Lu5Si3 [#193] / PBE+D3 / unit cell volume (16 atoms): 346.4 Å³
Hf5C4S [R-3m] / DFT (PBEsol) / unit cell volume (hexagonal axes): 396.4 Å³ / number of formula units Z: 3
VCsCl6 [#216] / optPBE-vdW / unit cell volume: 1025 Å³ / number of atoms in the cell: 32
In2PAs [#115] / DFT (r2SCAN) / unit cell volume: 108.3 Å³ / number of formula units Z: 1
Co7Tb2TmB2 [#194] / DFT (PBE) / unit cell volume: 311.5 Å³ / number of formula units Z: 2
RuGd2O6 [#147] / DFT (r2SCAN) / unit cell volume (Z = 3): 324.3 Å³ / volume per atom: 12.01 Å³
FeMn2K2S4 [#21] / DFT (PBE) / unit cell volume (18 atoms): 396.0 Å³
Ni4Au5Pd [#65] / HSEsol (remark: doubtful) / unit cell volume (20 atoms): 292.2 Å³
Ir2S3 [Pbcn] / DFT (PBEsol) / unit cell volume (Z = 4): 309.0 Å³
PtNi5Fe4 [#38] / DFT (r2SCAN) / unit cell volume (Z = 2): 231.8 Å³
zeta-Ta4C3 [R-3m] / DFT (r2SCAN) / unit cell volume (hexagonal axes, 21 atoms): 257.9 Å³
Ga3SmK3B12S12I [#182] / r2SCANh / unit cell volume (Z = 2): 1346 Å³